Computed values

When Cs<sub>2</sub>KAlH<sub>6</sub> (Fm-3m, no. 225) is calculated with r2SCAN meta-GGA, the E above hull is 0.0 meV per atom, the cohesive energy of the solid is 2.33 eV/atom and the ρ<sub>calc</sub> is 3.25 g/cc.
When ZrSeS (P3m1, no. 156) is calculated with r2SCAN and r2SCAN+rVV10, the static dielectric constant ε<sub>0</sub> is 33.3.
We ran r2SCAN+U with independent particles and r2SCAN+U's gap on LiMnTiO<sub>4</sub> (C2/c, no. 15) and found that its spread of the absorption onset energy E<sub>onset</sub> between polarisations is 0.14 eV, its independent-particle electronic dielectric constant is 5.14, its abs. coeff. (589 nm) is 2.03 per μm and its photovoltaic efficiency limit for an absorber thickness of 50 nm is 7.0 %.
When the (100) surface of Na2CuAs (Cmcm) (ending in Na over CuAs) is calculated with r2SCAN meta-GGA, the surface energy σ is 0.42 J/m2.
We ran HSE06+SOC on the interface of AlAs<sub>0.875</sub>Sb<sub>0.125</sub> with GaP<sub>0.875</sub>Sb<sub>0.125</sub> on a (001) GaAs substrate and found that its conduction-band edge of GaP<sub>0.875</sub>Sb<sub>0.125</sub> above that of AlAs<sub>0.875</sub>Sb<sub>0.125</sub> is 0.093 eV, its valence-band edge of AlAs<sub>0.875</sub>Sb<sub>0.125</sub> above that of GaP<sub>0.875</sub>Sb<sub>0.125</sub> is -0.215 eV, its theoretical energy gap of AlAs<sub>0.875</sub>Sb<sub>0.125</sub> is 1.624 eV and its theoretical energy gap of GaP<sub>0.875</sub>Sb<sub>0.125</sub> is 1.502 eV.
When GeSiO4 (Cmmm) (+1.6% biaxial strain in the (010) plane) is calculated with vdW-DF2, the atomic volume is 9.5 Å³/atom.
When VOF<sub>2</sub> (P2, no. 3) is calculated with r2SCAN+U shifted to the HSE06 gap, the refractive index extrapolated to infinite wavelength is 1.78, the high-frequency dielectric constant ε<sub>∞</sub> is 3.17, the index of refraction at 589 nm is 1.82, the birefringence in the long-wavelength limit is 0.239, the optical birefringence at 589 nm is 0.254 and the ν<sub>d</sub> is 29.
We ran r2SCAN with HSE06 band edges on a vacancy on the boron sublattice (V<sub>B</sub>) in Ba<sub>2</sub>(BO<sub>3</sub>)Br (P-3m1, no. 164) (in the growth regime where the defect forms most readily) and found that its formation energy for E<sub>F</sub> in the middle of the band gap is 2.86 eV.
When ZnCrSnS<sub>4</sub> (Imma, no. 74) is calculated with r2SCAN meta-GGA, the N(E<sub>F</sub>) including spin-orbit coupling is 0.39 per eV per atom.
We ran r2SCAN meta-GGA on BiHfGe<sub>2</sub>O<sub>8</sub> (I-4m2, no. 119) and found that its λ<sub>dip</sub> (reflectance) is 440 nm and its reflectance R(λ<sub>dip</sub>) is 10 %.
We ran TASK on Li2Ga2Se3S (C2) and found that its harmonic mean of the directional hole effective masses is 0.618 m_0.
When gadolinium on the yttrium site (Gd<sub>Y</sub>) in YO glass (atomic ratio Y:O = 40:60) is calculated with HSE06 hybrid DFT (remark: this method missed its lab check; a learned potential made the glass), the standard deviation of the vertical +1 → 0 trap level above the valence band edge, taken over sites is 0.03 eV.
When HfSi<sub>2</sub>GeSe<sub>8</sub> (Cmm2, no. 35) is calculated with r2SCAN meta-GGA (remark: without LO-TO splitting), the ω<sub>max</sub>(Γ) is 315 cm⁻¹.
When LiAuF<sub>4</sub> (I4/mcm, no. 140) is calculated with DFT (PBEsol), the lowest Γ-point phonon frequency excluding acoustic modes (imaginary reported as negative) is -101.6 cm⁻¹, the one-third of the trace of the high-frequency dielectric tensor is 2.854 and the long-wavelength index of refraction (isotropic average) is 1.690.
When YGaAl (P-6m2, no. 187) (spin-orbit: if heavy) is calculated with r2SCAN meta-GGA, the r2SCAN electron-phonon resistivity at room temperature in the lowest-resistivity direction, including any SOC correction is 18.15 μΩ·cm, the resistivity along the most resistive direction divided by that along the least resistive (r²SCAN, any spin-orbit correction included) is 1.88, the Ziman resistivity ρ<sub>e</sub>-ph at T = 77 K is 3.62 μΩ·cm, the d ln ρ<sub>e</sub>-ph/dT at room temperature (r2SCAN, SOC-corrected where applicable) is 0.360 % per K, the Drude relaxation time at room temperature (r2SCAN, with any spin-orbit correction) is 10.4 fs and the ħω_p (r2SCAN, incl. any SOC correction) is 4.68 eV.
We ran r2SCAN meta-GGA on the Cu<sub>3</sub>Si(100) surface (Pmmn, no. 59) (top layer Cu<sub>3</sub>Si, then Cu<sub>3</sub>Si) and found that its WF is 4.93 eV.